{"compound": "high quartz (silicon(IV) oxide)", "method": "GGA-PBEsol", "unit cell volume [Å³]": 124.7, "number of atoms in the cell": 9}
{"compound": "La2TaNb3Co4", "space_group": "C222", "method": "SG4", "unit cell volume [Å³]": 363.1, "number of formula units Z": 2}
{"compound": "Sn₂SiC", "space_group": "R3m, no. 160", "method": "GGA-PBEsol", "unit cell volume (hexagonal axes) [Å³]": 462.1, "number of formula units Z": 6}
{"compound": "Sc2RuIn", "space_group": "Fm-3m", "method": "GGA-PBE", "unit cell volume (16 atoms) [Å³]": 308.5}
{"compound": "Ti₃NbO₈", "space_group": "P2/m, no. 10", "method": "r2SCAN+U", "unit cell volume (12 atoms) [Å³]": 129.7}
{"compound": "Ni₃Pt₅Zn₂", "space_group": "Cmmm, no. 65", "method": "r²SCAN", "unit cell volume [Å³]": 270.4, "number of atoms in the cell": 20, "volume per atom [Å³]": 13.52}
{"compound": "HfTa2Te2", "space_group": "I4mm", "method": "r2SCAN+rVV10", "unit cell volume [Å³]": 230.0, "number of atoms in the cell": 10}
{"compound": "Ti₂Pt₆CuAg₃", "space_group": "Cm, no. 8", "method": "r2SCAN+SOC", "unit cell volume (Z = 2) [Å³]": 366.5}
{"compound": "Ir2CuAl", "space_group": "Fm-3m", "method": "DFT-LDA", "unit cell volume [Å³]": 204.7, "number of atoms in the cell": 16}
{"compound": "Li3VO4", "space_group": "I-42m", "method": "PET-OMat-S (machine-learned potential)", "unit cell volume (16 atoms) [Å³]": 175.4, "volume per atom [Å³]": 10.96}
{"compound": "Cs₂Rb₈Cr₁₁Te₁₆", "space_group": "Cm, no. 8", "method": "r²SCAN", "unit cell volume (74 atoms) [Å³]": 2699}
{"compound": "NaLiRu2O6", "space_group": "C2", "method": "r²SCAN", "unit cell volume [Å³]": 221.0, "number of atoms in the cell": 20, "volume per atom [Å³]": 11.05}
{"compound": "Tl₂EuP₄O₁₂", "space_group": "I-4, no. 82", "method": "r²SCAN", "unit cell volume (Z = 2) [Å³]": 587.9}
{"compound": "FePt₄Pd₃", "space_group": "I4/mmm, no. 139", "method": "GGA-PBEsol", "unit cell volume (16 atoms) [Å³]": 231.5, "volume per atom [Å³]": 14.47}
{"compound": "ottemannite ditin trisulfide", "space_group": "Pnma, no. 62", "method": "PBE0", "unit cell volume [Å³]": 504.8, "number of atoms in the cell": 20}
{"compound": "YInSe₂", "space_group": "R3m, no. 160", "method": "SevenNet-l3i5 (machine-learned potential)", "unit cell volume (hexagonal axes) [Å³]": 357.7, "number of formula units Z": 3}
{"compound": "L21 Co₂TiAl", "method": "r²SCAN", "unit cell volume (16 atoms) [Å³]": 197.3}
{"compound": "Zr₃S₅Se", "space_group": "Cm, no. 8", "method": "r2SCAN+D3(BJ)", "unit cell volume [Å³]": 418.5, "number of atoms in the cell": 18}
{"compound": "fluorite calcium difluoride", "method": "r2SCAN+rVV10", "unit cell volume [Å³]": 159.0, "number of atoms in the cell": 12}
{"compound": "Al2CO", "space_group": "R-3m", "method": "r²SCAN", "unit cell volume (hexagonal axes, 24 atoms) [Å³]": 237.6, "volume per atom [Å³]": 9.900}
{"compound": "ScRh₃Ge₂", "space_group": "P6₃/mmc, no. 194", "method": "r²SCAN", "unit cell volume [Å³]": 181.7, "number of formula units Z": 2, "volume per atom [Å³]": 15.14}
{"compound": "Ge₂SiC", "space_group": "Cm, no. 8", "method": "GGA-PBEsol", "unit cell volume [Å³]": 257.6, "number of formula units Z": 4}
{"compound": "GeTe3O", "space_group": "Cm", "method": "rev-vdW-DF2", "unit cell volume [Å³]": 541.4, "number of atoms in the cell": 20}
{"compound": "InGa2Sb3As6", "space_group": "P3m1", "method": "AM05", "unit cell volume [Å³]": 355.4, "number of formula units Z": 1, "volume per atom [Å³]": 29.61}
{"compound": "Nd7VO4Se8", "space_group": "Pbam", "method": "r²SCAN", "unit cell volume (Z = 2) [Å³]": 916.8}
{"compound": "potassium chlorosulfonate", "space_group": "Pnma, no. 62", "method": "r²SCAN", "unit cell volume [Å³]": 432.5, "number of formula units Z": 4}
{"compound": "SrBiO₂I", "space_group": "Cmmm, no. 65", "method": "r²SCAN", "unit cell volume (Z = 4) [Å³]": 468.8}
{"compound": "delafossite CuAlO2", "space_group": "R-3m", "method": "HSE", "unit cell volume (hexagonal axes, 12 atoms) [Å³]": 119.5}
{"compound": "Ga3AlN4", "space_group": "R3m", "method": "CHGNet 0.3.0 (machine-learned potential)", "unit cell volume (hexagonal axes) [Å³]": 274.2, "number of formula units Z": 3, "volume per atom [Å³]": 11.42}
{"compound": "MgZnSn₂O₆", "space_group": "R3, no. 146", "method": "MACE-MPA-0+D3(BJ) (machine-learned potential)", "unit cell volume (hexagonal axes) [Å³]": 346.4, "number of formula units Z": 3}
{"compound": "CuSc₅O₈", "space_group": "F-43m, no. 216", "method": "HSE", "unit cell volume (Z = 4) [Å³]": 687.1}
{"compound": "LiAlP4", "space_group": "P41", "method": "r²SCAN", "unit cell volume [Å³]": 488.9, "number of formula units Z": 4}